{"formula": "Hg2 Y1", "sg": "P6/mmm", "xc": "DFT (r2SCAN)", "largest atomic moment [μB]": 0.14, "magnetisation [T]": 0.04, "size of the spin polarisation at Fermi level [%]": 31, "lead of parallel spins over the best other order [meV per magnetic atom]": 11}
{"formula": "F6 Sb1 Tl1", "sg": "R3̄", "xc": "r2SCAN+rVV10", "hole mass in the heaviest direction [mₑ]": 7.34, "holes' distance to the next band at their edge [eV]": 1.79, "electrons' least distance to the next band, among the states near their edge [eV]": 2.73, "holes' least distance to the next band, among the states near their edge [eV]": 1.68}
{"formula": "vacancy-ordered double perovskite Cs₂HfBr₆", "xc": "DD-r2SCANH with spin-orbit coupling", "excess of the least direct gap over the band gap by DD-r2SCANH [eV]": 0.00}
{"formula": "B1 Lu1 O5 Yb2", "sg": "P2/m", "xc": "DFT (r2SCAN)", "density [g/cm³]": 8.60, "cohesive energy [eV/atom]": 6.38, "states at Fermi level [per eV per atom]": 0.31}